LiH (R3m) (-1.5% biaxial strain in the (0001) plane) was studied in DFT-PBEsol, where its calculated smallest direct gap equals 3.048 eV.
Al2Sr5Si7 (C2/m, no. 12) was studied in DFT-r2SCAN, where its states at the Fermi level equals 0.31 per eV per atom.
Within DFT-r2SCAN, La5CoSn2 (Pbam) is found to have a mean Bader charge (La) of 1.12 e, a mean Bader charge (Co) of -1.80 e and a mean Bader charge (Sn) of -1.89 e.
Within DFT-r2SCAN, AlNi3Ge (P-1, no. 2) is found to have a permittivity at 633 nm (ε1) of -2.8 and a permittivity at 633 nm (ε2) of 17.
An O interstitial (O(i)) in Ag2VO6As (P-1, no. 2) was studied in r²SCAN with HSE06 band edges, where its unpaired electrons (charge +1) equals 1, its unpaired electrons (charge 0) equals 0.00, its unpaired electrons (charge -1) equals 1 and its unpaired electrons (charge -2) equals 0.00.
Within DFT-HSE06, Pt2GeO6 (C2/m, no. 12) is found to have a calculated least direct gap of 3.62 eV, a calculated band gap with spin-orbit coupling of 3.29 eV and a calculated least direct gap with spin-orbit coupling of 3.65 eV.
A vanadium atom occupying a Mg lattice site in Mg3N2 (Ia-3, no. 206) was studied in r²SCAN with HSE06 band edges (remark: further charges may be stable), where its transition level above valence band (+3/+2) equals 1.42 eV, its transition level below conduction band (+3/+2) equals 1.34 eV, its transition level above valence band (+2/+1) equals 1.93 eV and its transition level below conduction band (+2/+1) equals 0.82 eV.
Within DFT-r2SCAN, VRuRhPt (Pmmm) is found to have a calculated band gap of 0.0 eV.